## Fe₇Co₂ (No. 164)
PET-OMat-S (machine-learned potential) results
unit-cell volume (Z = 1): 103.5 Å³
volume per atom: 11.50 Å³

## HgCdZn (Fmmm)
r2SCAN+rVV10 results
unit-cell volume (Z = 8): 473.3 Å³
volume per atom: 19.72 Å³

## Y₃RhPt₂ZnSn₂ (No. 38)
DFT (r2SCAN) results
unit-cell volume: 373.0 Å³
number of formula units Z: 2
volume per atom: 20.72 Å³

## wurtzite AgBr (P63mc)
PET-OMAD-S+D3(BJ) (machine-learned potential) results
unit-cell volume (4 atoms): 111.1 Å³
volume per atom: 27.78 Å³

## LaNiSiN (P4/nmm)
r2SCAN+rVV10 results
unit-cell volume: 120.9 Å³
number of atoms in the cell: 8
volume per atom: 15.11 Å³

## Cd4S2SeTe (Amm2)
DFT (PBEsol) results
unit-cell volume (16 atoms): 445.6 Å³

## tantalum phosphide (No. 187)
DFT (PBE) results
unit-cell volume (2 atoms): 31.93 Å³
volume per atom: 15.97 Å³

## Ga₃SbPAs (No. 156)
DFT (PBE) results
unit-cell volume (Z = 1): 148.7 Å³